* silicon: DFT-LDA unit cell volume (8 atoms) 157.0 Å³
* Cs2CdH4 in I4/mmm: PET-MAD-S 1.6+D3(BJ) (machine-learned potential) unit cell volume (14 atoms) 273.2 Å³, volume per atom 19.51 Å³
* Ba3Re2O9 in C2, #5: HSE06 hybrid DFT unit cell volume 401.2 Å³, number of formula units Z 2
* Hg2SnGeAs3P in P1: BEEF-vdW unit-cell volume 223.2 Å³, number of atoms in the cell 8
* monoclinic indium germanate: r2SCAN meta-GGA volume of the unit cell (22 atoms) 286.7 Å³, volume per atom 13.03 Å³
* Mo3Rh in Pm-3n: r2SCAN meta-GGA volume of the conventional unit cell 122.0 Å³, number of atoms in the cell 8, volume per atom 15.26 Å³
* Zr3CN2 in Immm, #71: GGA-PBEsol unit cell volume (Z = 2) 145.4 Å³
* Mo2RuRh3Si2 in I4mm, #107: PET-OMat-S (machine-learned potential) cell volume (16 atoms) 219.8 Å³
* Zr2HfC3 in P-3m1, #164: rev-vdW-DF2 cell volume V (6 atoms) 77.13 Å³, volume per atom 12.85 Å³
* GaAl3As4 in Amm2, #38: PET-OMat-S+D3(BJ) (machine-learned potential) unit cell volume 365.1 Å³, number of atoms in the cell 16
* LiCaBO3 in P-1: MACE-MPA-0+D3(BJ) (machine-learned potential) unit-cell volume 134.2 Å³, number of formula units Z 2, volume per atom 11.18 Å³
* LaIrRh in Imma, #74: r2SCAN meta-GGA unit cell volume (12 atoms) 226.3 Å³